{"compound": "tetragonal MoZn2Al", "space_group": "P4/mmm, tetragonal", "method": "DFT-r2SCAN", "ρ × λ (worst axis) [×10⁻¹⁶ Ω m²]": 13.1, "transport spin polarization Pt [%]": -1}
{"compound": "monoclinic Pb3Cd2S5", "space_group": "C2/m, monoclinic", "method": "N12", "conduction-band effective mass [m0]": 0.34}
{"compound": "tetragonal lithium aluminum telluride", "space_group": "I-42d, tetragonal", "system": "N_Te", "method": "DFT-HSE06", "remark": "further charges may be stable", "(0/-1) level relative to the valence band maximum [eV]": 0.32, "(0/-1) level's depth below the conduction band minimum [eV]": 2.76}
{"compound": "monoclinic CdGa2I2Br2", "space_group": "C2/m, monoclinic", "method": "r2SCAN+rVV10", "mean Bader basin volume V_Bader of Cd [Å³]": 18.1, "mean Bader basin volume V_Bader of Ga [Å³]": 23.7, "mean Bader basin volume V_Bader of I [Å³]": 44.4, "mean Bader basin volume V_Bader of Br [Å³]": 34.5}
{"compound": "cubic MgCu2In", "space_group": "Fm-3m, cubic", "method": "DFT-r2SCAN", "theoretical energy band gap [eV]": 0.00}
{"compound": "tetragonal Y4ScCu5", "space_group": "P4/mmm, tetragonal", "method": "DFT-r2SCAN", "Y 4d partial density of states at the Fermi level per eV per Y atom": 0.70, "Sc 3d partial density of states at the Fermi level per eV per Sc atom": 0.76, "Cu 3d partial density of states at the Fermi level per eV per Cu atom": 0.093}
{"compound": "cubic Pr4MgCo", "space_group": "F-43m, cubic", "method": "DFT-r2SCAN", "mean Bader basin volume V_Bader of Pr [Å³]": 29.7, "mean Bader basin volume V_Bader of Mg [Å³]": 28.9, "mean Bader basin volume V_Bader of Co [Å³]": 26.7}
{"compound": "monoclinic Ba2Rh2Sn", "space_group": "C2/c, monoclinic", "method": "DFT-r2SCAN", "Ba 5d partial density of states at the Fermi level per eV per Ba atom": 0.34, "Rh 4d partial density of states at the Fermi level per eV per Rh atom": 0.58, "Sn 5s partial density of states at the Fermi level per eV per Sn atom": 0.049, "Sn 5p partial density of states at the Fermi level per eV per Sn atom": 0.65}
{"compound": "4H-silicon carbide", "system": "Si-site vanadium, 2a site at (0, 0, 0)", "method": "DFT-HSE06", "ZPL position for hole capture by a center of charge -1 [eV]": 1.93, "emission peak energy for radiative hole capture in charge state -1 [eV]": 1.63}
{"compound": "wurtzite aluminum nitride", "space_group": "P6_3mc, hexagonal", "system": "C_N-Zr_Al", "method": "PBE0", "remark": "C_N–Zr_Al(+4) may not be converged", "(+4/+3) level relative to the valence band maximum [eV]": 0.39}
{"compound": "LaHfSbO6", "space_group": "P-31c", "method": "DFT-r2SCAN", "in-plane (ab) electron effective mass [m0]": 0.55, "effective mass of electrons along the crystallographic c axis [m0]": 1.6}
{"compound": "tetragonal Zr4RuPd", "space_group": "P4/mmm, tetragonal", "method": "DFT-r2SCAN", "heat of formation [eV atom⁻¹]": -0.46}
{"compound": "tetragonal CaNiAu5As3", "space_group": "I4mm, tetragonal", "method": "DFT-r2SCAN", "atomic volume [A^3/atom]": 19.5}
{"compound": "tetragonal TaMn", "space_group": "P4/nmm, tetragonal", "system": "(102) facet", "method": "DFT-r2SCAN", "workfunction [eV]": 4.54}
{"compound": "triclinic ordered CdMnS0.5Se1.5", "space_group": "P1, triclinic", "method": "CAM-B3LYP", "net spin moment [μ_B/atom]": 0.00}
{"compound": "trigonal Fe7Al2", "space_group": "P-3m1, trigonal", "method": "DFT-HSE06", "remark": "doubtful", "heat of formation [eV atom⁻¹]": -0.14}
{"compound": "cubic La7Tl", "space_group": "Fm-3m, cubic", "method": "LAK", "remark": "doubtful: it includes the strain energy of another functional's geometry", "heat of formation [eV atom⁻¹]": -0.01}
{"compound": "triclinic ordered ZnTe0.4S0.2Se0.4", "space_group": "P1, triclinic", "system": "P1-type order, 39% pairs of dissimilar atoms", "method": "DFT-HSE06", "atomic volume [A^3/atom]": 24.6}
{"compound": "Fr2CuScCl6", "space_group": "Fm-3m", "method": "r2SCAN+rVV10 shifted to the HSE06 gap", "threshold energy for direct absorption of 10 per micrometer [eV]": 4.36, "α_dir(589 nm) [per μm]": 0.00, "maximum theoretical PV efficiency for a 0.5-micrometer-thick absorber (direct absorption only) [%]": 0.2}
{"compound": "tetragonal CuAlGeS4", "space_group": "I-4, tetragonal", "system": "Ga_Ge", "method": "r2SCAN with HSE06 band edges", "remark": "further charges may be stable", "(0/-1) level relative to the valence band maximum [eV]": 0.66, "(0/-1) level's depth below the conduction band minimum [eV]": 2.31}
{"compound": "tetragonal CdZnGeSe4", "space_group": "I-4, tetragonal", "system": "uniaxial strain ∥ [100]: -2.4%", "method": "DFT-PBEsol", "atomic volume [A^3/atom]": 24.6}
{"compound": "tetragonal CaMg2Ge2", "space_group": "P4/nmm, tetragonal", "method": "DFT-r2SCAN", "density of states at the Fermi energy [per eV per atom]": 0.25}
{"compound": "monoclinic Na4ThS4", "space_group": "C2/m, monoclinic", "method": "r2SCAN+rVV10", "atomic volume [A^3/atom]": 26.3}
{"compound": "monoclinic Rb3K2InCl6", "space_group": "C2/m, monoclinic", "method": "r2SCAN+rVV10", "Vzz(K) [×10²¹ V/m²]": 0.38, "asymmetry parameter η of the K EFG tensor": 0.06, "absolute value of the nuclear quadrupole coupling constant of potassium [MHz]": 0.559, "max. NQR freq. (K) [MHz]": 0.280, "Vzz(In) [×10²¹ V/m²]": 0.63, "asymmetry parameter η of the In EFG tensor": 0.64}